DFT results

formula & space group & functional & C11 [GPa] & C12 [GPa] & C13 [GPa] & C33 [GPa] & C44 [GPa] & C66 [GPa] \\
\hline
MoNi$_5$Cu$_2$ & I4/mmm, #139 & r2SCAN & 293 & 178 & 181 & 274 & 116 & 128 \\